monoclinic Ti2ZrHfN4 (P2/m)
functional: PET-MAD-S 1.6 (machine-learned potential)
volume of the conventional unit cell: 85.84 Å³
number of formula units Z: 1

rhombohedral Rh3PdNa3S8 (R-3m)
functional: r²SCAN
volume of the conventional unit cell (hexagonal axes, Z = 3): 847.3 Å³

CuNiZn2 (P4/mmm)
functional: PET-OMat-S (machine-learned potential)
volume of the conventional unit cell: 49.78 Å³
number of formula units Z: 1
volume per atom: 12.45 Å³

trigonal Zn3HgMg2Te6 (P3m1)
functional: SevenNet-l3i5 (machine-learned potential)
volume of the conventional unit cell: 389.1 Å³
number of formula units Z: 1